Calculated properties

We ran r2SCAN on V$_5$SiC$_2$ (I4/mcm) and found that its interband ε2 (0.5 eV) is 63, its interband ε2 (0.75 eV) is 47, its interband ε2 (1 eV) is 42, its interband ε2 (1.25 eV) is 38, its interband ε2 (1.5 eV) is 32 and its interband ε2 (2 eV) is 26.
When Rb$_4$Hg$_2$O (C2/m) is calculated with r2SCAN, the interband ε2 (3 eV) is 1.4 and the interband ε2 (5 eV) is 2.1.
When La6CoRh2Pt (R3) is calculated with r2SCAN, the interband ε2 (3 eV) is 13 and the interband ε2 (5 eV) is 6.9.
When Y$_6$Ir$_2$Sn (Immm) is calculated with r2SCAN, the interband ε2 (3 eV) is 12 and the interband ε2 (5 eV) is 7.2.
When Ca$_2$Pt$_4$GaGe$_3$ (P$\bar{4}$m2) is calculated with r2SCAN, the interband ε2 (3 eV) is 6.1 and the interband ε2 (5 eV) is 6.7.
We ran r2SCAN on MgIrAl (P$\bar{6}$2m) and found that its interband ε2 (3 eV) is 13 and its interband ε2 (5 eV) is 5.7.
When VCo6Si (P4/mmm) is calculated with r2SCAN, the interband ε2 (0.5 eV) is 59, the interband ε2 (0.75 eV) is 46, the interband ε2 (1 eV) is 44, the interband ε2 (1.25 eV) is 45, the interband ε2 (1.5 eV) is 46 and the interband ε2 (2 eV) is 33.
We ran r2SCAN on CaW$_2$Si$_2$C (P4/mmm) and found that its interband ε2 (0.5 eV) is 22, its interband ε2 (0.75 eV) is 20, its interband ε2 (1 eV) is 21, its interband ε2 (1.25 eV) is 21, its interband ε2 (1.5 eV) is 22 and its interband ε2 (2 eV) is 22.
When Sc$_5$RhAg$_4$ (P4/mmm) is calculated with r2SCAN, the interband ε2 (3 eV) is 7.9 and the interband ε2 (5 eV) is 6.5.
When MgIrB (P$\bar{6}$m2) is calculated with r2SCAN, the interband ε2 (3 eV) is 15 and the interband ε2 (5 eV) is 7.3.
We ran r2SCAN on Sr (R$\bar{3}$m) and found that its interband ε2 (3 eV) is 2.0 and its interband ε2 (5 eV) is 1.4.
We ran r2SCAN on Pd3Bi2Sb2 (C2/m) and found that its interband ε2 (0.5 eV) is 99, its interband ε2 (0.75 eV) is 64, its interband ε2 (1 eV) is 49, its interband ε2 (1.25 eV) is 37, its interband ε2 (1.5 eV) is 33 and its interband ε2 (2 eV) is 22.